First-principles data

ErCd3 (No. 63) | r2SCAN | volume of the unit cell (Z = 4): 364.6 Å³
Ta3NbC4 (No. 123) | PBE | volume of the unit cell: 89.75 Å³ | number of formula units Z: 1
CuMn14Se14At (I-4) | r2SCAN | volume of the unit cell: 1514 Å³ | number of formula units Z: 2
ScSi2NbO8 (No. 119) | PBEsol | volume of the unit cell (24 atoms): 248.5 Å³
InGaTe3 (No. 9) | r2SCAN | volume of the unit cell: 693.4 Å³ | number of atoms in the cell: 20 | volume per atom: 34.67 Å³
RbAuP (P41212) | r2SCAN+rVV10 | volume of the unit cell: 667.9 Å³ | number of atoms in the cell: 24 | volume per atom: 27.83 Å³
AlInSSe2 (No. 9) | r2SCAN | volume of the unit cell: 531.8 Å³ | number of atoms in the cell: 20
Y2ZnIn (Imm2) | BEEF-vdW | volume of the unit cell (8 atoms): 202.3 Å³ | volume per atom: 25.29 Å³
CdSnTeO6 (No. 149) | HSE06 | volume of the unit cell: 107.8 Å³ | number of atoms in the cell: 9
TiTa3N6 (No. 8) | r2SCAN | volume of the unit cell: 236.0 Å³ | number of atoms in the cell: 20
Ti2Pd3AlI2 (I-4m2) | PBE+D3(BJ) | volume of the unit cell (16 atoms): 330.7 Å³
Ga5Al3N8 (No. 38) | r2SCAN | volume of the unit cell: 353.3 Å³ | number of atoms in the cell: 32
Pb3MgS2Se2 (No. 166) | PBEsol | volume of the unit cell (hexagonal axes): 598.1 Å³ | number of formula units Z: 3
ZnPdF6 (No. 148) | r2SCAN | volume of the unit cell (hexagonal axes): 289.9 Å³ | number of atoms in the cell: 24
Sr8BaLaZn2 (No. 139) | HSE06 | volume of the unit cell (Z = 2): 1127 Å³
NaLa2AgTe4 (No. 10) | B3LYP | volume of the unit cell (8 atoms): 281.4 Å³ | volume per atom: 35.18 Å³